rock-salt MgSe (space group Fm-3m), Se vacancy / DD-RSH-CAM (remark: further charges may be stable) / (2+/+) CTL above the VBM 2.21 eV / (2+/+) CTL below the CBM 0.88 eV / (+/0) CTL above the VBM 2.48 eV / (+/0) CTL below the CBM 0.61 eV
β-Li3BN2, Vac_B / HSE06 / (3+/2+) CTL above the VBM 0.34 eV / (3+/2+) CTL below the CBM 4.36 eV / (2+/+) CTL above the VBM 1.47 eV / (2+/+) CTL below the CBM 3.23 eV / (+/0) CTL above the VBM 2.67 eV / (+/0) CTL below the CBM 2.04 eV
HfS2 (space group Fd-3m), Al_Hf / DD-RSH-CAM / (+/-) CTL above the VBM 0.63 eV / (+/-) CTL below the CBM 1.04 eV
baddeleyite-type HfO2, Mg_Hf–C_O complex / HSE06 / (2+/+) CTL above the VBM 3.45 eV / (2+/+) CTL below the CBM 2.24 eV / (+/0) CTL above the VBM 3.53 eV / (+/0) CTL below the CBM 2.16 eV / (0/2-) CTL above the VBM 3.72 eV / (0/2-) CTL below the CBM 1.97 eV
sellaite (MgF2), Cu_i / r2SCAN with HSE06 band edges / (0/-) CTL above the VBM 7.74 eV / (0/-) CTL below the CBM 1.73 eV
SrLaAgSe2S (space group Cmcm), N_Se / HSE06 (remark: further charges may be stable) / (0/-) CTL above the VBM 0.45 eV / (0/-) CTL below the CBM 1.86 eV
GaAl3Sb4 (space group P-43m), Si on Al's site / DD-RSH-CAM / (+/0) CTL above the VBM 1.22 eV / (+/0) CTL below the CBM 0.01 eV
ScAl3N4 (space group Cm), Al_N, site 2a at 0.3 0 0.29 / DD-RSH-CAM (remark: further charges may be stable) / (4+/0) CTL above the VBM 3.44 eV / (4+/0) CTL below the CBM 2.20 eV / (0/-) CTL above the VBM 3.90 eV / (0/-) CTL below the CBM 1.74 eV / (-/2-) CTL above the VBM 4.50 eV / (-/2-) CTL below the CBM 1.14 eV
Sc2WO6 (space group P4_2/mnm), Vac_W / HSE06 / (2-/4-) CTL above the VBM 1.90 eV / (2-/4-) CTL below the CBM 2.03 eV / (4-/6-) CTL above the VBM 2.90 eV / (4-/6-) CTL below the CBM 1.03 eV
In–O glass (40 at.% In and 60 at.% O), Ag_In, mean over sites / HSE06 (remark: this method failed its lab check; a learned potential made the glass; often metastable) / (-/2-) CTL above the VBM 2.22 eV / (-/2-) CTL below the CBM -0.10 eV
BaYCuTe2Se (space group Cmcm), H_i / r2SCAN+rVV10 with HSE06 band edges / (+/0) CTL above the VBM 0.59 eV / (+/0) CTL below the CBM 0.68 eV / (0/-) CTL above the VBM 0.83 eV / (0/-) CTL below the CBM 0.44 eV
Cd2ZnO3 (space group Imm2), Li_Zn / r2SCAN with HSE06 band edges / (+/-) CTL above the VBM 0.24 eV / (+/-) CTL below the CBM 1.02 eV
Zr–Si–O glass (16.7 at.% Zr, 16.7 at.% Si and 66.7 at.% O), N_i, mean over sites / r2SCAN (remark: the same calculation in HSE06 failed its lab check; a learned potential made the glass) / (+/0) CTL above the VBM 1.63 eV / (0/-) CTL above the VBM 2.04 eV / (-/2-) CTL above the VBM 3.02 eV / (2-/3-) CTL above the VBM 2.40 eV / (+/-) CTL above the VBM 1.83 eV / (-/3-) CTL above the VBM 2.71 eV
In4AsP3 (space group P-43m), Se_P / HSE06 (remark: further charges may be stable) / (+/0) CTL above the VBM 1.14 eV / (+/0) CTL below the CBM 0.00 eV
Hf–Si–N–O glass (18.2 at.% Hf, 18.2 at.% Si, 18.2 at.% N and 45.5 at.% O), O_N, mean over sites / HSE06 (remark: this method failed its lab check in oxides; a learned potential made the glass; the carrier often lies away from the defect) / (+/0) CTL above the VBM 3.57 eV / (+/0) CTL below the CBM 0.82 eV / (0/-) CTL above the VBM 3.64 eV / (0/-) CTL below the CBM 0.74 eV
geikielite (MgTiO3) (space group R-3), Pm_Mg / HSE06 (remark: further charges may be stable; 4f levels left out) / (+/0) CTL above the VBM 4.37 eV / (+/0) CTL below the CBM 0.94 eV